Cd2Zn3S2Te3 (R3m) by N12 → volume of the unit cell (hexagonal axes) 804.6 Å³, number of formula units Z 3, volume per atom 26.82 Å³
CaTl5PbH (P4/nmm) by r2SCAN+rVV10 → volume of the unit cell (Z = 2) 419.2 Å³
GaAl3N2P2 (Pm) by DFT-r2SCAN → volume of the unit cell 119.1 Å³, number of formula units Z 1
AgZnPS4 (I-4) by DFT-PBE → volume of the unit cell 320.5 Å³, number of formula units Z 2, volume per atom 22.89 Å³
GdCu4Ag (F-43m) by DFT-r2SCAN → volume of the unit cell (Z = 4) 360.0 Å³
C15 CePt2 by rVV10 → volume of the unit cell (24 atoms) 483.4 Å³
Fr2AgScBr2Cl4 (I4/mmm) by DFT-PBEsol → volume of the unit cell 589.9 Å³, number of formula units Z 2
Zr3Ga3Al (C2/m) by DFT-r2SCAN → volume of the unit cell (28 atoms) 520.0 Å³, volume per atom 18.57 Å³
KBaBi (P6_3/mmc) by r2SCAN+rVV10 → volume of the unit cell 239.9 Å³, number of atoms in the cell 6
NiRhSb2 (Pnnm) by DFT-r2SCAN → volume of the unit cell 146.1 Å³, number of formula units Z 2, volume per atom 18.26 Å³
ordered Mg0.5Cd0.5Se (R3m) by MACE-MPA-0 (machine-learned potential) → volume of the unit cell (hexagonal axes) 687.6 Å³, number of atoms in the cell 24
B20 CoSi (P213) by PET-OMAD-S (machine-learned potential) → volume of the unit cell 84.30 Å³, number of atoms in the cell 8, volume per atom 10.54 Å³